| Crystal | Symmetry | Case | measured | Theory | Result |
|---|---|---|---|---|---|
| SrPt(PO4)2 | C2/m | - | - | r²SCAN | ∂E$_g$/∂p 29.3 meV/GPa; theoretical change in band gap per unit volumetric strain -2.07 eV; theoretical rate of change of the minimum vertical gap with the natural logarithm of volume -1.89 eV; B 70.5 GPa |
| Sc$_3$AgGa$_2$ | P4/mmm | - | - | r²SCAN | resistivity × MFP, worst axis 23.8 ×10⁻¹⁶ Ω m² |
| La$_3$RhIr$_2$Sn$_3$ | P-62m | - | - | r²SCAN | theoretical E$_{gap}$ with SO coupling 0.00 eV |
| palladium sulfate (PdSO$_4$) | C2/c | - | - | r²SCAN | percent expansion of the a axis for 1% volume expansion -0.48; percentage b-axis strain at 1% volumetric strain 1.75; percentage lattice strain Δc/c at 1% volume dilatation -0.15 |
| orthorhombic copper cadmium germanium sulfide | - | aluminum substitutional on germanium (Al$_{\mathrm{Ge}}$) | - | HSE | acceptor ionization energy (0/-) 0.09 eV; (0/-) CTL below the CBM 1.59 eV |
| TlCu$_2$MnCl$_8$ | P-1 | - | - | r2SCAN+U+rVV10 shifted to the HSE06 gap | theoretical excess of the optical onset over the energy gap 0.15 eV; threshold energy for direct absorption of 10 per micrometer 2.43 eV; α$_{direct}$ at λ = 589 nm 3.1 per μm; ideal solar cell efficiency for a 0.5 μm thick absorber with direct absorption only 24.8 % |
| AuAg$_2$ | C2/m | (001)-plane biaxial strain: -0.75% | - | GGA-PBEsol | average volume per atom 16.7 Å³ per atom |
| HfTa$_{14}$Nb | Cmmm | - | - | r²SCAN | mean Bader charge on hafnium atoms 0.89 e; mean Bader charge on tantalum atoms -0.07 e; mean Bader charge on niobium atoms 0.09 e |
| SrSnCdSb2 | Cmc21 | - | - | PET-OMat-S (machine-learned potential) | Debye temperature from elastic constants 174.8 K |
| Tl$_3$ICl$_2$ | Immm | - | - | r2SCAN+rVV10 | effective mass of electrons 0.36 mₑ |
| PdRb2I2Br4 | I4/mmm | - | - | r2SCAN+rVV10 | mean onsite force constant of the rubidium atoms 14 N/m; mean onsite force constant of the palladium atoms 207 N/m; mean onsite force constant of the iodine atoms 44 N/m; mean onsite force constant of the bromine atoms 70 N/m |
| Al$_5$C$_3$N | P6$_3$/mmc | - | Al5C3N (P63mc): density 3.039 g/cm³ (X-ray density, X-ray diffraction) | HSE | theoretical E$_g$^dir 3.08 eV; crystal density 3.09 g/cm^3; energy above the lowest-energy combination of other phases 45 meV atom⁻¹ |